Computed values

Cd3SeTe2 (Cc), (010) surface, 6.7 Å film by HSE06 hybrid DFT => surface ionisation energy 5.78 eV
SnCaSr2Te4 (P2/m), (10-1) facet, outermost layer SrCaTe2, subsurface SrSnTe2, from the bulk band edges by HSE06 hybrid DFT => surface ionisation energy 4.41 eV
NiLaSb (F-43m), (110) facet, outermost layer NiLaSb, subsurface NiLaSb, from the bulk band edges by HSE06 hybrid DFT => surface ionisation energy 3.45 eV
Ca2LaSbO6 (P21/c), (001) surface, 16.5 Å film by HISS+SOC (remark: doubtful: the cells may differ in a second way, such as a distortion that only some of them made, so their differences needn't come from the stated change) => surface ionisation energy 5.95 eV
ordered W0.5Mo0.5S1.5Se0.5 (Pm), freestanding sheet, 1 layer by r2SCAN+rVV10 (remark: doubtful) => surface ionisation energy 6.06 eV
AlTlI4 (P21/c), (100) facet, outermost layer 2 I, subsurface Tl, from the bulk band edges by HSE06 hybrid DFT => surface ionisation energy 6.85 eV
Os2Mg4LiH13 (P63/mmc), (0001) facet, outermost layer MgH3, subsurface Os, from the bulk band edges by r2SCAN meta-GGA => surface ionisation energy 5.39 eV
monoclinic Gd2O3 (C2/m), (010) surface, ending in Gd2O3 over Gd2O3, from the bulk band edges by HSE06 hybrid DFT => surface ionisation energy 5.46 eV
CdAgNaSe2 (P3m1), (11-20) facet, 4.3 Å film by r2SCAN meta-GGA => surface ionisation energy 4.83 eV
Cu2Te2O5Cl2 (P-4), (110) facet, outermost layer O, subsurface Cl, from the bulk band edges by HSE06 hybrid DFT => surface ionisation energy 7.46 eV
Fe9NiAgF30 (P-1), (100) facet by r2SCAN+U => surface ionisation energy 9.17 eV
In2AlSb3 (I-4m2), (116) surface by r2SCAN+rVV10 => surface ionisation energy 4.88 eV
CrVO2(OH)2 (C2/m), (100) surface by r2SCAN+rVV10 => surface ionisation energy 3.16 eV
Al2InNP2 (I-4m2), (100) facet, 7.5 Å film by HISS => surface ionisation energy 5.45 eV
V2FeAgO7 (P-1), (100) facet, outermost layer O, subsurface O and AgFe, from the bulk band edges by HSE06 hybrid DFT => surface ionisation energy 7.70 eV
IrLaO3 (Pnma), (100) facet, outermost layer 2 O, subsurface La, from the bulk band edges by HSE06 hybrid DFT => surface ionisation energy 4.35 eV
2H-molybdenum ditelluride (P63/mmc), (0001) facet by r2SCAN+rVV10 => surface ionisation energy 5.05 eV [lab value: surface ionisation energy 4.9 eV ((0001) face, photoemission)]
C12H8Cl2CoN4S2 (P-1), (110) facet, outermost layer half a layer of H, subsurface H, from the bulk band edges by r2SCAN+rVV10 => surface ionisation energy 4.75 eV
VAgRb2Se4 (Fddd), (001) facet by r2SCAN+rVV10 => surface ionisation energy 4.49 eV
double perovskite LuBa2SbO6, (110) facet, outermost layer 2 O, subsurface Ba2LuSbO2, from the bulk band edges by HSE06 hybrid DFT => surface ionisation energy 6.91 eV
W2Mg4O9 (C2/c), (001) facet, outermost layer Mg, subsurface 3 O, from the bulk band edges by HSE06 hybrid DFT => surface ionisation energy 3.05 eV
bixbyite indium oxide, (110) facet, outermost layer In, subsurface 3 O, from the bulk band edges by r2SCAN meta-GGA => surface ionisation energy 6.33 eV [lab value: In2O3 (Ia-3): surface ionisation energy 8.15 eV]
ordered Na0.5Li0.5BeAs (P-3m1), (11-20) facet, 3.8 Å film by sX-LDA => surface ionisation energy 4.55 eV
Zn2GeTe4 (I-42m), (101) facet, 5.3 Å film by HSE06 hybrid DFT => surface ionisation energy 5.80 eV